First-principles data

r2SCAN+rVV10 gives the 119Sn Mössbauer spectrum of rhombohedral thallium tin oxide Tl8SnO6 (space group R-3) a Sn isomer shift relative to CaSnO3 or SnO2 of 0.33 mm/s, a Sn quadrupole splitting of 0.36 mm/s, a main component Vzz of the EFG tensor at Sn of -4.35 ×10²¹ V/m² and an asymmetry parameter η of the Sn EFG tensor of 0.00.

r2SCAN+rVV10 shifted to the HSE06 gap gives triclinic C38H34N6 (space group P-1) a RI (long-wavelength limit) of 2.06, a high-frequency relative permittivity of 4.23, a refractive index at 589 nm of 3.12, a birefringence Δn at long wavelengths of 0.768, a birefringence value (Δn) at λ = 589 nm of 3.006 and a direct optical absorption onset E_onset at 1 μm⁻¹ of 2.02 eV.

r2SCAN predicts that orthorhombic Ru5PdAl6 intermetallic (space group Immm) has a K0 of 213 GPa.

HSE06 gives the Ge(Sb) defect in tetragonal magnesium silver antimonide (space group I-4c2) (1 out of 8) a ΔE_sub of 0.8 eV.

r2SCAN+rVV10 predicts that tetragonal diindium triselenide (space group I41/amd) has a mean Bader effective charge QB of In of 1.23 e and a mean Bader effective charge QB of Se of -0.82 e.

MS-B86bl gives a (0001)-oriented rhombohedral manganese(II) nitride surface (space group R-3c) (film thickness 6.8 Å) an E_vac − EF of 4.8 eV.

r2SCAN+rVV10 gives tetragonal SrIn2Bi intermetallic (space group P4/mmm) a main component Vzz of the EFG tensor at Sr of 1.94 ×10²¹ V/m², an asymmetry parameter η of the Sr EFG tensor of 0.00, a Sr quadrupolar coupling constant CQ (absolute value) of 14.3 MHz, a max. NQR freq. (Sr) of 2.38 MHz, a main component Vzz of the EFG tensor at In of -7.05 ×10²¹ V/m² and an asymmetry parameter η of the In EFG tensor of 0.59.

r2SCAN predicts that tetragonal magnesium rhodium silicide Mg3Rh4Si (space group I4/mmm) has an absorptive part of the interband relative permittivity at 0.5 eV of 25, an absorptive part of the interband relative permittivity at 0.75 eV of 19, an absorptive part of the interband relative permittivity at 1 eV of 18, an absorptive part of the interband relative permittivity at 1.25 eV of 17, an absorptive part of the interband relative permittivity at 1.5 eV of 17 and an absorptive part of the interband relative permittivity at 2 eV of 16.